- Ba2InAsTe5 in Cmc21, orthorhombic: HSE06 hybrid DFT calculated E_gap 1.34 eV
- Li2CdPb in F-43m, cubic: r2SCAN meta-GGA (remark: metallic, and in good metals electrons carry most of the heat) B/G 2.24, longitudinal sound velocity v_L 2.95 km s⁻¹, v_t 1.56 km s⁻¹, average speed of sound 1.74 km s⁻¹, θ_D 189 K, theoretical minimum κ_L 0.45 W/m·K
- La3Rh2Au2Ge4 in Immm: r2SCAN meta-GGA number of 5d electrons per gold atom in filled states 9.5, mean energy of the filled gold 5d states measured from the Fermi level -5.35 eV, number of 4s electrons per germanium atom in filled states 1.4, mean energy of the filled germanium 4s states measured from the Fermi level -9.03 eV, number of 4p electrons per germanium atom in filled states 2.9, mean energy of the filled germanium 4p states measured from the Fermi level -3.09 eV
- Ca4AsNSe in I4mm, tetragonal, electrons: r2SCAN + SOC thermoelectric power (TEP) at 900 K with doping of 1e+18 per cubic centimetre -543 uV/K, thermoelectric power (TEP) at 900 K with doping of 1e+19 per cubic centimetre -347 uV/K, thermoelectric power (TEP) at 900 K with doping of 1e+20 per cubic centimetre -166 uV/K
- BaCo6As4 in I4/mmm, tetragonal: r2SCAN meta-GGA L* (CIELAB colour) 74, CIELAB a* 3, colour coordinate b* 7, chroma C* 8
- C8H4ClF3N4 in P212121, orthorhombic: r2SCAN+rVV10 energy above hull (E_hull) 302 meV/atom, cohesion energy 5.01 eV atom⁻¹, crystal density 1.84 g/cm^3
- Ti7Ga2 in P-3m1, trigonal: r2SCAN meta-GGA number of 3d electrons per titanium atom in filled states 2.9, mean energy of the filled titanium 3d states measured from the Fermi level -1.12 eV, number of 4s electrons per gallium atom in filled states 1.2, mean energy of the filled gallium 4s states measured from the Fermi level -6.70 eV, number of 4p electrons per gallium atom in filled states 2.7, mean energy of the filled gallium 4p states measured from the Fermi level -2.37 eV
- MgAg4Al in Amm2, orthorhombic: r2SCAN meta-GGA SC transition temperature (mu star = 0.10) 0.11 K, SC transition temperature (mu star = 0.16) 0.00 K
- YScAl2N4 in P4/mmm, tetragonal: r2SCAN meta-GGA calculated E_gap 1.09 eV
- AgZnVO4 in I-4, Nd on Ag's site: r2SCAN with HSE06 band edges (remark: further charges may be stable) unpaired electron count excluding 4f shells at charge +2 0.00, unpaired electron count excluding 4f shells at charge +1 1, unpaired electron count excluding 4f shells at charge 0 2
- BaCa2ZnO4 in Cmcm, orthorhombic: r2SCAN meta-GGA modulus of rigidity 57.7 GPa, elastic modulus 146 GPa, Poisson's ratio (μ) 0.27, crystal density 4.84 g/cm^3, bulk modulus B 104 GPa, elastic anisotropy (universal index) 0.22
- Cs2Mn3Cl8 in C2/m, monoclinic: r2SCAN+U+rVV10 energy above hull (E_hull) 65 meV/atom, crystal density 3.03 g/cm^3
- TiAs in P63/mmc, hexagonal: r2SCAN+rVV10 volume 17.1 Å³/atom
- Zr3Co2Ru in P4/mmm, tetragonal: r2SCAN meta-GGA L* (CIELAB colour) 75, CIELAB a* 1, colour coordinate b* -2, chroma C* 2
- CaMn2PN in Cmcm, at 600 K: r2SCAN meta-GGA cutoff frequency for 50% of the phonon heat transport 87 1/cm, cutoff frequency for 90% of the phonon heat transport 184 1/cm
- Cu(111) on Sr2TiO4(001) (K2NiF4 structure): r2SCAN+rVV10 (remark: this method failed a lab check: a work of adhesion's change between two substrates) work of separation W_sep 0.99 J/m^2, work of adhesion W_ad (at most 2γ_metal) 0.99 J/m^2, wetting angle 118 °